Simulation summary

Within revPBE, Ba₄Ge₃S₉Cl₂ [P6₃] is found to have a unit cell volume (Z = 2) of 1112 Å³.
Within PBE+D2, InSr₂PO₆ [Fm3̄m] is found to have a unit cell volume of 466.3 Å³, a number of formula units Z of 4 and a volume per atom of 11.66 Å³.
GaMg₃ [Pm3̄m] was studied in DFT-LDA, where its unit cell volume (4 atoms) equals 77.08 Å³.
Within SOGGA11, Fe₂Mn₂ScLuC₄ [C2] is found to have a unit cell volume of 223.4 Å³ and a number of formula units Z of 2.
GaInZn₃N₄ [P4̄3m] was studied in r2SCAN meta-GGA, where its unit cell volume equals 116.2 Å³ and its number of formula units Z equals 1.
Within r²SCAN+U, InNiBaO₄ [P2₁/c] is found to have a unit cell volume of 357.8 Å³ and a number of formula units Z of 4.
Within r2SCAN meta-GGA, Ir₂YO₆ [P3̄1m] (remark: not the ground state) is found to have a unit cell volume of 112.1 Å³ and a number of atoms in the cell of 9.
In₃AgIrTi₃ [P6̄] was studied in BEEF-vdW, where its unit cell volume (Z = 1) equals 153.0 Å³.
Be₂Si₃C₄ [P4̄m2] was studied in r2SCAN meta-GGA, where its unit cell volume (Z = 1) equals 81.99 Å³.
BaBiZnF7 [P21/c] was studied in r2SCAN meta-GGA, where its unit cell volume equals 591.2 Å³ and its number of atoms in the cell equals 40.
Hf₂O₃Te [P2₁/c] was studied in r²SCAN+rVV10, where its unit cell volume (24 atoms) equals 373.9 Å³.
Within DFT (PBEsol), RhIrGe₄ [P4/mmm] is found to have a unit cell volume of 102.1 Å³ and a number of formula units Z of 1.
Within r2SCAN meta-GGA, MnW₄Si₂ [P2₁/m] is found to have a unit cell volume (70 atoms) of 1014 Å³ and a volume per atom of 14.48 Å³.
Within rev-vdW-DF2, ZnMgGe₂As₄ [I4̄] is found to have a unit cell volume of 386.8 Å³ and a number of formula units Z of 2.
Within DFT (PBEsol), Ga₃ZnPu₂ [R3̄m] is found to have a unit cell volume (hexagonal axes) of 327.7 Å³ and a number of formula units Z of 3.
Within r²SCAN+rVV10, SnPbLi₂Cl₆ [R3] is found to have a unit cell volume (hexagonal axes) of 712.2 Å³ and a number of formula units Z of 3.
TiLi₂O₃ [Immm] was studied in DFT (PBEsol), where its unit cell volume equals 101.9 Å³ and its number of atoms in the cell equals 12.
Within DFT (PBEsol), Zr3CN2 [I4/mmm] is found to have a unit cell volume (Z = 2) of 145.3 Å³.
Within DFT (PBE), TiPa₂ [R3̄m] is found to have a unit cell volume (hexagonal axes, Z = 3) of 201.4 Å³.
Al₃PdCa₃Ge₂ [P6̄2m] was studied in r2SCAN meta-GGA, where its unit cell volume equals 183.6 Å³ and its number of atoms in the cell equals 9.
Within r²SCAN+rVV10, Au₃O₅C [P1̄] is found to have a unit cell volume (18 atoms) of 250.9 Å³.
Within DFT (PBE), Sr₂RbKCl₆ [Cmmm] is found to have a unit cell volume of 691.7 Å³ and a number of formula units Z of 2.
Within rev-vdW-DF2, GeS₃ [P2₁/m] is found to have a unit cell volume (8 atoms) of 175.0 Å³ and a volume per atom of 21.88 Å³.
InBN₂ [P6̄m2] was studied in rev-vdW-DF2, where its unit cell volume equals 57.86 Å³, its number of atoms in the cell equals 4 and its volume per atom equals 14.47 Å³.
PbNaSb [F4̄3m] was studied in WC, where its unit cell volume (Z = 4) equals 405.3 Å³ and its volume per atom equals 33.78 Å³.
Ag₂BaSbSe₄ [I222] was studied in r²SCAN+rVV10, where its unit cell volume equals 450.4 Å³ and its number of atoms in the cell equals 16.
C₆O₃N₆ [P2₁] was studied in r²SCAN+rVV10, where its unit cell volume equals 375.3 Å³ and its number of atoms in the cell equals 30.
ordered ZnSe₀.₅S₀.₅ [Cm] was studied in Stillinger-Weber (force field), where its unit cell volume (16 atoms) equals 343.3 Å³ and its volume per atom equals 21.45 Å³.
Cs2LiSb [Cmcm] was studied in r2SCAN meta-GGA, where its unit cell volume (16 atoms) equals 704.6 Å³.
RhBaO₆Br [P312] was studied in r2SCAN meta-GGA (remark: doubtful: two programs disagree under PBEsol), where its unit cell volume (9 atoms) equals 131.1 Å³.
Within r2SCAN meta-GGA, TaS [P-6m2] is found to have a unit cell volume (Z = 1) of 30.68 Å³.
Within r²SCANh, V₄Ba₃O₁₃ [C2/c] is found to have a unit cell volume of 1344 Å³, a number of formula units Z of 4 and a volume per atom of 16.80 Å³.